Computed values

Formula & Symmetry & Method & Closest Zn–Zn contact distance [Å] & Nearest-neighbour bond length d(Ni–Zn) [Å] \\
\hline
NiZn$_{3}$ & #194 & r2SCAN & 2.56 & 2.58 \\